r2SCAN+rVV10 predicts that tetragonal LiIn3Sb2Te2 in P-4m2 has a shear elastic modulus of 16 GPa and a Young's modulus E of 42 GPa.
r2SCAN predicts that trigonal V6C5 has a shear elastic modulus of 186 GPa and a Young's modulus E of 447 GPa.